- SnPb2S3 (space group Pmmn): HSE cell volume V 321.9 Å³, number of formula units Z 2, volume per atom 26.83 Å³
- Zn4MgCu4Li6Si5S20 (space group I-4): r²SCAN cell volume V 1500 Å³, number of atoms in the cell 80
- Ni2UBaAs2 (space group P-3m1): r²SCAN cell volume V 125.6 Å³, number of atoms in the cell 6, volume per atom 20.93 Å³
- C14 Fe2Hf: GGA-PBE cell volume V 169.5 Å³, number of atoms in the cell 12